DFT results

rhombohedral Ca4As2HI (space group R-3m, no. 166) / DFT-PBEsol / frequency of the lowest Γ-point optical mode (negative values denote imaginary frequencies): 53.49 cm^-1 / average electronic part of the relative permittivity: 7.087 / polarization-averaged long-wavelength refractive index: 2.662 / Δn (ne − no): -0.056
ZnRh2In (space group Fm-3m), on the lattice of LiRh2In / DFT-r2SCAN / frequency of the lowest Γ-point optical mode (negative values denote imaginary frequencies): 175.9 cm^-1
rhombohedral Cu3Mg2P (space group R-3m, no. 166), on the lattice of Mg2Cu3As / DFT-r2SCAN / frequency of the lowest Γ-point optical mode (negative values denote imaginary frequencies): 85.57 cm^-1
CdZn3SeTe3 (space group Amm2), +0.5% biaxial strain in the (010) plane / DFT-PBEsol / frequency of the lowest Γ-point optical mode (negative values denote imaginary frequencies): 37.82 cm^-1
rhombohedral C5N4 (space group R3c, no. 161), at 0.5 GPa / HSE06+D3 / frequency of the lowest Γ-point optical mode (negative values denote imaginary frequencies): 53.89 cm^-1
PdAu (space group C2/m) / PET-MAD-S 1.6 (machine-learned potential) / frequency of the lowest Γ-point optical mode (negative values denote imaginary frequencies): 75.09 cm^-1
rhombohedral CuAuF6 (space group R-3, no. 148), +1.5% shear strain between [0001] and [11-20] / PET-MAD-S 1.6 (machine-learned potential) / frequency of the lowest Γ-point optical mode (negative values denote imaginary frequencies): 87.17 cm^-1
orthorhombic AlB2PAs2 (space group Imm2, no. 44), +3.6% uniaxial strain along [010], other dimensions held / DFT-PBEsol / frequency of the lowest Γ-point optical mode (negative values denote imaginary frequencies): 143.9 cm^-1